DFT results

SnNb2Ta (P42/mmc, No. 131) by r2SCAN → states at the Fermi level per eV per atom of its element (Ta 5d) 1.16, states at the Fermi level per eV per atom of its element (Nb 4d) 1.25, states at the Fermi level per eV per atom of its element (Sn 5s) 0.028, states at the Fermi level per eV per atom of its element (Sn 5p) 0.26
Hf4InC2Bi (P-6m2, No. 187) by r2SCAN → states at the Fermi level per eV per atom of its element (Hf 5d) 0.32, states at the Fermi level per eV per atom of its element (In 5s) 0.022, states at the Fermi level per eV per atom of its element (In 5p) 0.079, states at the Fermi level per eV per atom of its element (C 2p) 0.035, states at the Fermi level per eV per atom of its element (Bi 6s) 0.017, states at the Fermi level per eV per atom of its element (Bi 6p) 0.38
RhY3 (Cmcm, No. 63) by r2SCAN → states at the Fermi level per eV per atom of its element (Y 4d) 1.02, states at the Fermi level per eV per atom of its element (Rh 4d) 0.26
Cd3YCs2F12 (R-3m, No. 166) by r2SCAN → states at the Fermi level per eV per atom of its element (Y 4d) 0.009, states at the Fermi level per eV per atom of its element (Cd 4d) 0.39, states at the Fermi level per eV per atom of its element (F 2p) 0.29
Zn4RuNi5 (P4/mmm, No. 123) by r2SCAN → states at the Fermi level per eV per atom of its element (Ni 3d) 0.59, states at the Fermi level per eV per atom of its element (Ru 4d) 1.57, states at the Fermi level per eV per atom of its element (Zn 3d) 0.011
Al7ZnLa2 (P-4m2, No. 115) by r2SCAN → states at the Fermi level per eV per atom of its element (La 5d) 0.77, states at the Fermi level per eV per atom of its element (La 4f) 0.18, states at the Fermi level per eV per atom of its element (Zn 3d) 0.016, states at the Fermi level per eV per atom of its element (Al 3p) 0.24
Remeika phase Sn13Co4La3 by r2SCAN → states at the Fermi level per eV per atom of its element (La 5d) 0.35, states at the Fermi level per eV per atom of its element (La 4f) 0.077, states at the Fermi level per eV per atom of its element (Co 3d) 0.45, states at the Fermi level per eV per atom of its element (Sn 5s) 0.040, states at the Fermi level per eV per atom of its element (Sn 5p) 0.23
In2La5Ge2 (Cmce, No. 64) by r2SCAN → states at the Fermi level per eV per atom of its element (La 5d) 0.97, states at the Fermi level per eV per atom of its element (La 4f) 0.095, states at the Fermi level per eV per atom of its element (In 5s) 0.038, states at the Fermi level per eV per atom of its element (In 5p) 0.75, states at the Fermi level per eV per atom of its element (Ge 4s) 0.018, states at the Fermi level per eV per atom of its element (Ge 4p) 0.27
Ti10BaS16 (P-1, No. 2) by r2SCAN → states at the Fermi level per eV per atom of its element (Ba 5d) 0.056, states at the Fermi level per eV per atom of its element (Ti 3d) 0.86, states at the Fermi level per eV per atom of its element (S 3p) 0.065
U2AgTl2Se6 (C2/m, No. 12) by r²SCAN+rVV10 → states at the Fermi level per eV per atom of its element (Tl 6s) 0.005, states at the Fermi level per eV per atom of its element (Tl 6p) 0.008, states at the Fermi level per eV per atom of its element (Ag 4d) 0.008, states at the Fermi level per eV per atom of its element (U 6d) 0.061, states at the Fermi level per eV per atom of its element (U 5f) 0.65, states at the Fermi level per eV per atom of its element (Se 4p) 0.030
Ba2PtBi3 (Fmmm) by r²SCAN+rVV10 → states at the Fermi level per eV per atom of its element (Ba 5d) 0.37, states at the Fermi level per eV per atom of its element (Pt 5d) 0.29, states at the Fermi level per eV per atom of its element (Bi 6s) 0.035, states at the Fermi level per eV per atom of its element (Bi 6p) 0.57
Pt9InAl2 (P4/mmm) by r2SCAN → states at the Fermi level per eV per atom of its element (Pt 5d) 0.75, states at the Fermi level per eV per atom of its element (In 5s) 0.16, states at the Fermi level per eV per atom of its element (In 5p) 0.12, states at the Fermi level per eV per atom of its element (Al 3p) 0.12
Ba2SrPd2 (Immm) by r2SCAN → states at the Fermi level per eV per atom of its element (Ba 5d) 0.59, states at the Fermi level per eV per atom of its element (Sr 4d) 0.43, states at the Fermi level per eV per atom of its element (Pd 4d) 0.10
Ag3As (Pm-3m, No. 221) by r2SCAN → states at the Fermi level per eV per atom of its element (Ag 4d) 0.062, states at the Fermi level per eV per atom of its element (As 4s) 0.025, states at the Fermi level per eV per atom of its element (As 4p) 0.67
Sc3AgZn8 (P3m1) by r2SCAN → states at the Fermi level per eV per atom of its element (Sc 3d) 1.35, states at the Fermi level per eV per atom of its element (Ag 4d) 0.062, states at the Fermi level per eV per atom of its element (Zn 3d) 0.014
Ca2Ag3ZnGa4 (P-4m2) by r2SCAN → states at the Fermi level per eV per atom of its element (Ca 3d) 0.42, states at the Fermi level per eV per atom of its element (Ag 4d) 0.075, states at the Fermi level per eV per atom of its element (Zn 3d) 0.015, states at the Fermi level per eV per atom of its element (Ga 4s) 0.054, states at the Fermi level per eV per atom of its element (Ga 4p) 0.61